First-principles data

InAl2PAs2 [I-4m2, #119]; r2SCAN; wavenumber of the lowest-lying optical phonon at the Brillouin zone centre (negative if imaginary): 70.87 cm⁻¹; κl,avg (300 K): 22.40 W/(m·K); phonon thermal conductivity perpendicular to the c-axis at 300 K: 26.18 W/(m·K); orientation-averaged phonon thermal conductivity at 300 K for isotopically pure material: 22.44 W/(m·K)
Ti6Co5 intermetallic [Cmmm, #65]; r2SCAN; Ti 3d PDOS per atom integrated over occupied states: 2.9; mean energy of the filled titanium 3d states measured from the Fermi level: -2.20 eV; Co 3d PDOS per atom integrated over occupied states: 7.8; mean energy of the filled cobalt 3d states measured from the Fermi level: -2.59 eV
SrCu6In6 intermetallic [Immm, #71], (011) face; RPA, on RPBE's structures (remark: relaxed again to a volume 8% larger than its try's); CO adsorption energy E_ads calculated within the random-phase approximation (RPA): -0.64 eV
Ca2Pt3ZnGa4 intermetallic [P-4m2, #115]; r2SCAN; V/N: 19 Å^3/atom
Rh2CuAl3 [P4/mmm]; PBEsol+DMFT; largest local d moment surviving at long times in the paramagnet: 0.044 μB; maximum instantaneous local moment of a d shell: 1.106 μB; QP mass enhancement: 1.054
Ca3Pd4Zn2 [C2/m]; r2SCAN; Bader volume averaged over Ca sites: 14.7 Å^3; Bader volume averaged over Pd sites: 26.3 Å^3; Bader volume averaged over Zn sites: 18.8 Å^3
CdBiAsO5 [P-1, #2], under biaxial strain of -1.5% in the (001) plane; r2SCAN; d_max from O to its first coordination shell: 2.446 Å; εzz (z normal to the (001) plane): 0.927 %
W2IrRh3Al2 intermetallic [Cmcm, #63]; r2SCAN; V/N: 14 Å^3/atom
BaSm2CoO5 [Immm], (013) surface, ending in CoO over O, from the bulk band edges; HSE06 (remark: 4f levels left out); surface IP: 4.8 eV
Ca3Co(SeO3)4 [I41/a]; r2SCAN+U; Js: 0.11 T
Mg3CrRh4 intermetallic [P4/mmm, #123]; r2SCAN; main component Vzz of the EFG tensor at Cr: -1.19 ×10²¹ V/m²; asymmetry parameter of the electric field gradient at Cr: 0.40; Cr quadrupolar coupling constant CQ (absolute value): 4.32 MHz; highest NQR transition frequency for Cr: 2.22 MHz
NiPt8 [I4/mmm], neutral Pt vacancy, site 8h at 0.34 0.34 0, Pt-rich; r2SCAN; defect formation energy without geometry optimisation: 1.11 eV
AlB2-type CaSi2; r2SCAN; average partial charge on calcium by Bader partitioning: 1.35 e; average partial charge on silicon by Bader partitioning: -0.67 e
TaRhAl5 [P4/mmm]; HSEsol; calculated energy gap: 0.0 eV
FePd6Au intermetallic [P4/mmm, #123]; r2SCAN; main component Vzz of the EFG tensor at Fe: -1.08 ×10²¹ V/m²; asymmetry parameter of the electric field gradient at Fe: 0.00
Ga(100) contact on Li2O(111); r2SCAN+rVV10 with HSE06 band edges (remark: this method failed a lab check: a barrier's change between two metals on one substrate); barrier height ΦBn: 3.92 eV; barrier height ΦBp: 2.75 eV